Simulation summary

Crystal  Space group  Method  Energy separation ΔE to the next valence band [eV]
barium silver selenide BaAg₄Se₃  Cmcm  r2SCAN  0.18
silver indium gallium selenide Ag₃InGa₂Se₆  I-4  r²SCAN+rVV10  0.05
rubidium zinc arsenide RbZn₄As₃  R-3m  r2SCAN  0.00
lutetium silver sulfide LuAgS₂  I4₁/amd  r2SCAN  0.00
C12H13F3N2O5  P1  r²SCAN+rVV10  1.14
Nb₃Sb(PO₄)₆  R3  r2SCAN  1.49
thallium praseodymium promethium sulfide Tl₂PrPmS₄  P2/m  r²SCAN+rVV10  0.61
Li₂TlPSe₄  I-42m  r²SCAN+rVV10  0.50
TlCeCuS3  Cmcm  r2SCAN  0.00
lanthanum gallium selenide La₃GaSe₆  Cmc2₁  r²SCAN+rVV10  0.01